Q: What does HSE06+D3(BJ) give for an ultrathin sheet of S2 Sb2 Te1 (R3m, rhombohedral) (2L) (remark: doubtful)?
A: The surface ionization energy is 4.5 eV.

Q: What does HSE give for the (0001) surface of chromic sulfate (Cr₂(SO₄)₃) (R-3, rhombohedral) (Cr-terminated, with 3 O beneath, from the bulk band edges)?
A: The surface ionization energy is 9.1 eV.

Q: What does r²SCAN give for an ultrathin sheet of H1 I1 Se1 Zr1 (remark: doubtful)?
A: The ionization potential is 4.7 eV.

Task: estimate the r²SCAN result for the (013) surface of Cu1 N3 Zr2 (Immm, orthorhombic).
Answer: surface ionization energy 3.9 eV

Q: What does HSEsol give for a (010)-oriented slab of Cu2 S3 Si1 (approximately 11 Å thick, indexed in the ordered unit cell, with O on the outermost S sites)?
A: The ionization potential is 5.3 eV.

Task: estimate the r2SCAN+rVV10 result for the (100) surface of As4 Sn3 (P-43m, cubic).
Answer: surface ionization energy 5.0 eV

Q: What does r2SCAN+rVV10 give for the (110) surface of tellurium dioxide (TeO₂) (C2/c, monoclinic) (O-terminated, with Te beneath, from the bulk band edges)?
A: The surface ionization energy is 5.8 eV.

Q: What does r²SCAN give for the (11-20) surface of ordered Hg₀.₅Zn₀.₅S (R3m, rhombohedral)?
A: The surface ionization energy is 5.9 eV.

Q: What does HSE give for the (11-20) surface of rhombohedral BiFeO3 (R3c) (ending in O over O and O, from the bulk band edges)?
A: The surface ionization energy is 7.3 eV.

Task: estimate the r²SCAN result for the (100) surface of GdAuO3 (Pbcm).
Answer: surface ionization energy 5.5 eV

Q: What does r2SCAN+U give for the (01-12) surface of B2 Co1 O6 Sn1 (R-3, rhombohedral) (terminated by half a layer of B₂O₂, with 2 O beneath, from the bulk band edges)?
A: The surface ionization energy is 7.8 eV.

Q: What does r²SCAN give for the (102) surface of ZnTiN2 (I-42d) (ending in ZnTiN2 over ZnTiN2, from the bulk band edges)?
A: The surface ionization energy is 4.8 eV.

Task: estimate the r²SCAN result for the (01-12) surface of AuRhO2 (R-3m).
Answer: surface ionization energy 4.9 eV

Task: estimate the r2SCAN+D3(BJ)-ATM+SOC result for the (110) surface of Al1 Ga2 N3 (C222₁, orthorhombic) (film 8.5 angstroms in thickness).
Answer: surface ionization energy 5.9 eV

Task: estimate the r2SCAN+U result for the (001) surface of manganese(IV) selenite (Mn(SeO₃)₂) (P2₁/c, monoclinic) (O-terminated, with Se beneath, from the bulk band edges).
Answer: surface ionization energy 8.3 eV

Task: estimate the HSE result for the (100) surface of ordered Hf₀.₅Ti₀.₅O₂ (I-4m2, tetragonal) (HfTiO₄-terminated, with HfTiO₄ beneath, from the bulk band edges).
Answer: surface ionization energy 7.6 eV